DFT results

PBEsol gives Zn6CdO7 (R3m, #160) a polycrystalline shear modulus in the Voigt-Reuss-Hill approximation of 33.75 GPa, a VRH-averaged elastic modulus E of 93.53 GPa, an elastic stiffness constant C11 of 193.2 GPa, an elastic stiffness constant C12 of 108.4 GPa, an elastic stiffness constant C13 of 99.05 GPa and an elastic stiffness constant C33 of 230.6 GPa.
r²SCAN predicts that VMnPd2 (P4/mmm) has a V 3d projected DOS at the Fermi level (states/eV per V atom) of 1.54, a Mn 3d projected DOS at the Fermi level (states/eV per Mn atom) of 0.23 and a Pd 4d projected DOS at the Fermi level (states/eV per Pd atom) of 0.29.